{"formula": "Au3Cu6Pt3Y (130) surface", "sg": "#44", "xc": "r2SCAN meta-GGA", "specific surface energy [J m⁻²]": 1.46}
{"formula": "O5PRe", "sg": "#15", "xc": "r2SCAN meta-GGA", "average Bader volume of Re [Å3]": 10.3, "average Bader volume of P [Å3]": 2.8, "average Bader volume of O [Å3]": 14.9}
{"formula": "AlFe6Y12", "sg": "#204", "xc": "r2SCAN meta-GGA", "average Bader volume of Y [Å3]": 20.9, "average Bader volume of Fe [Å3]": 27.9, "average Bader volume of Al [Å3]": 45.3}
{"formula": "Ta0.69Ti0.21Zr0.1 metallic glass", "xc": "r2SCAN meta-GGA", "remark": "a learned potential made the glass; some cells are partly ordered", "isochoric specific heat capacity from harmonic phonons at 100 K [J/(g K)]": 0.125, "isochoric specific heat capacity from harmonic phonons at 150 K [J/(g K)]": 0.148, "isochoric specific heat capacity from harmonic phonons at 200 K [J/(g K)]": 0.158, "isochoric specific heat capacity from harmonic phonons at 250 K [J/(g K)]": 0.163, "isochoric specific heat capacity from harmonic phonons at 300 K [J/(g K)]": 0.166, "isochoric specific heat capacity from harmonic phonons at 400 K [J/(g K)]": 0.169}
{"formula": "K2(SH)I", "sg": "P21/m", "xc": "r²SCAN+rVV10", "mean atomic volume [Å³/atom]": 30.5}
{"formula": "Ba2F10Ni3", "sg": "#12", "xc": "r²SCAN+U", "per-axis rms displacement of Ba atoms from equilibrium at 298 K [Å]": 0.094, "per-axis rms displacement of Ni atoms from equilibrium at 298 K [Å]": 0.079, "per-axis rms displacement of F atoms from equilibrium at 298 K [Å]": 0.113}
{"formula": "NbW", "sg": "#227", "case": "-3% uniaxial deformation along [001]", "xc": "MVS", "near-Fermi-level density of states (DOS, window half-width ≈ 0.2 eV) [states/eV per atom]": 0.645, "average Fermi velocity [10⁵ m/s]": 7.125}
{"formula": "rutile GeO2", "case": "vacancy–vacancy complex (v(O)–v(O))", "xc": "PBE0", "charge-state transition level (+2/+1) referenced to the VBM [eV]": 3.35, "charge-state transition level (+1/0) referenced to the VBM [eV]": 3.42}